With r2SCAN+rVV10, we obtain for C16H9ClF3N3O2 [Pc, #7] a formation energy of -0.25 eV atom⁻¹.
With DFT-PBEsol, we obtain for Al3Ni4Ge [Im-3m, #229] a D(E) averaged from about 0.4 eV below to about 0.4 eV above E_F of 0.372 states/eV per atom, a shear modulus (VRH average) of 66.20 GPa, an aggregate Young's modulus Y (VRH) of 176.5 GPa, a highest Gamma-point phonon wavenumber of the calculated cell of 354.4 1/cm, an enthalpy of mixing ΔH_mix from the Pm-3m end members NiAl and NiGe of -19.69 meV/atom and a ν_VRH of 0.333.
Calculations on L12 Ir3Hf with DFT-r2SCAN yield a reflectance (λ = 450 nm) of 43 %, a reflectance (λ = 550 nm) of 47 %, a reflectance (λ = 633 nm) of 53 % and a reflectance (λ = 650 nm) of 52 %.
With DD-RSH-CAM, we obtain for the neutral point defect V(Ir) (site 2 of 2) in IrSc3O6 [R-3, #148] (40 atoms per supercell) (remark: doubtful) a theoretical width of the largest electronic gap close to E_F of 2.817 eV.
With r2SCAN+rVV10, we obtain for C11H14N4O9Zn [P-1, #2] an energy above the ground-state hull of 144 meV/atom, a cohesive energy E_c of 4.83 eV atom⁻¹ and a D_calc of 1.85 g cm⁻³.
With DFT-r2SCAN, we obtain for AlGa2BiS6 [C2/c, #15] an energy above the ground-state hull of 107 meV/atom, a cohesive energy E_c of 3.65 eV atom⁻¹, a D_calc of 4.03 g cm⁻³ and an energy of formation including the spin-orbit interaction of -0.685 eV atom⁻¹.
With DFT-r2SCAN, we obtain for Al2CaSr5O8F2 [Fmm2, #42] an energy above the ground-state hull of 9 meV/atom, a cohesive energy E_c of 5.74 eV atom⁻¹ and a D_calc of 4.68 g cm⁻³.
With DFT-r2SCAN, we obtain for In2Au2Mg [Pmmn, #59] an Au 5d PDOS at E_F (states/eV/Au atom) of 0.057, an In 5s PDOS at E_F (states/eV/In atom) of 0.082 and an In 5p PDOS at E_F (states/eV/In atom) of 0.37.
With DFT-r2SCAN, we obtain for ScInAs2O8 [I-4m2, #119] a ratio of bulk modulus to shear modulus of 2.29, a compressional wave velocity of 6.97 km s⁻¹, a transverse sound velocity of 3.66 km s⁻¹, a v_m of 4.10 km s⁻¹, a Debye temperature of 536 K and a κ_ph,min of 1.5 W m⁻¹ K⁻¹.
Calculations on Ti2TeS2 [P2_1/m, #11] with DFT-r2SCAN yield a ratio of bulk modulus to shear modulus of 1.57, a compressional wave velocity of 4.50 km s⁻¹, a transverse sound velocity of 2.64 km s⁻¹, a v_m of 2.93 km s⁻¹, a Debye temperature of 312 K and a κ_ph,min of 0.70 W m⁻¹ K⁻¹.
Calculations on a (100) slab of Al6NiCa [P4/mmm, #123] (outermost layer 4 Al, subsurface CaNiAl2 and, on the other side, outermost layer CaNiAl2, subsurface 4 Al) with DFT-r2SCAN yield a mean surface excess energy per unit area of 1.21 J/m² and a mean direction-averaged surface stress (tensile positive) of 1.1 N/m.
With DFT-HSE06, we obtain for K3Tb3PaS8 [R-3m] (remark: 4f levels left out) a theoretical direct band gap of 1.77 eV.